Simulation summary

Within r2SCAN, CuPd₄Mg₃ [No. 166] is found to have a Pd 4d orbital occupancy per atom of 9.6, a centroid of the occupied Pd 4d PDOS (EF = 0) of -3.29 eV, a Cu 3d orbital occupancy per atom of 9.8 and a centroid of the occupied Cu 3d PDOS (EF = 0) of -2.37 eV.
Pd (001)/baddeleyite-type HfO₂ (−111) was studied in r²SCAN+rVV10 with HSE06 band edges, where its n-type Schottky barrier height equals 2.60 eV.
Within r2SCAN, Ru₅VY₂Si₂ [No. 127] is found to have an Y 4d orbital occupancy per atom of 2.1, a centroid of the occupied Y 4d PDOS (EF = 0) of -2.46 eV, a V 3d orbital occupancy per atom of 3.7, a centroid of the occupied V 3d PDOS (EF = 0) of -2.07 eV, a Ru 4d orbital occupancy per atom of 7.5 and a centroid of the occupied Ru 4d PDOS (EF = 0) of -2.36 eV.
Within r2SCAN, HgAg₂Cl₂F₂ [No. 12] is found to have a principal EFG component Vzz at the Ag site of 2.22 ×10²¹ V/m², a quadrupole asymmetry parameter for silver of 0.36, a principal EFG component Vzz at the Cl site of -7.68 ×10²¹ V/m², a quadrupole asymmetry parameter for chlorine of 0.10, an absolute value of eQV_zz/h at the chlorine nucleus of 15.2 MHz and a highest Cl NQR frequency of 7.60 MHz.
Rb2CeUN4 [P2/m] was studied in r2SCAN, where its hole mass mh at 18 degrees from [10−1] equals 0.50 mₑ, its hole eff. mass (b direction) equals 3.3 mₑ and its hole mass mh at 11 degrees from [101] equals 4.7 mₑ.
Within r2SCAN, SnSr₂O₂Se₂ [No. 12] is found to have a C46 of 6.2 GPa.
ErBi2O4Cl [P4/mmm] was studied in r²SCAN + SOC, where its intrinsic electrical conductivity in the a direction divided by the relaxation time at 900 K equals 0.00018 ×10¹⁸ per Ω m s and its intrinsic σ/τ along c at 900 K equals 0.00010 ×10¹⁸ per Ω m s.
RhBiSe [No. 14] was studied in r2SCAN, where its Fermi-level density of states g(EF) in the presence of SOC equals 0.17 per eV per atom.
BiCa₄PO [No. 107] was studied in r2SCAN, where its density-of-states mass of conduction electrons equals 0.38 mₑ, its effective density of states for electrons at room temperature equals 5.9e+18 cm^-3, its energy of the next conduction band above the lowest one equals 0.37 eV, its hole effective mass equals 0.44 mₑ, its mdh* equals 1.2 mₑ and its effective DOS Nv (T = 300 K) equals 3.3e+19 cm^-3.
SnHgSr [No. 186] was studied in r2SCAN, where its Sr 4d projected DOS at the Fermi level (states/eV per Sr atom) equals 0.062, its Hg 5d projected DOS at the Fermi level (states/eV per Hg atom) equals 0.006, its Sn 5s projected DOS at the Fermi level (states/eV per Sn atom) equals 0.012 and its Sn 5p projected DOS at the Fermi level (states/eV per Sn atom) equals 0.10.
RhMn₃ [No. 71] was studied in r2SCAN, where its plasma energy equals 3.77 eV, its Fermi-surface rms average of vF equals 3.73 ×10⁵ m/s, its resistivity–mean free path product (ρλ) equals 14.4 ×10⁻¹⁶ Ω m², its lowest free-carrier plasma energy equals 2.81 eV, its highest plasma frequency ωp in any direction equals 5.02 eV and its ρλ product along the best axis equals 7.34 ×10⁻¹⁶ Ω m².
ZnSr₂O₃ [No. 15] was studied in r2SCAN, where its hole effective mass perpendicular to the bc plane equals 1.3 mₑ, its mh* along c equals 6.9 mₑ and its hole eff. mass (b direction) equals 14 mₑ.
ordered Ba₀.₅Ca₀.₅ZnSn [No. 44] was studied in r2SCAN, where its average volume per atom equals 28.7 Å^3/atom.
Ba6ZnIn3 [P21/m] was studied in r2SCAN, where its average volume per atom equals 40.2 Å^3/atom.
Within r2SCAN, Pt₉Pd₂Mn [No. 123] is found to have a Mn 3d projected DOS at the Fermi level (states/eV per Mn atom) of 0.23, a Pd 4d projected DOS at the Fermi level (states/eV per Pd atom) of 1.55 and a Pt 5d projected DOS at the Fermi level (states/eV per Pt atom) of 1.29.
Within r²SCAN+rVV10, non-crystalline Si₀.₆₆Mg₀.₃₄O₁.₆₆ (remark: a learned potential made the glass) is found to have a minimum thermal conductivity at room temperature (Cahill-Pohl model) of 1.2 W/mK, a high-temperature amorphous limit of thermal conductivity (Cahill–Pohl) of 1.4 W/mK, a P-wave velocity VP of 6.32 km s⁻¹ and a transverse acoustic velocity of 3.65 km s⁻¹.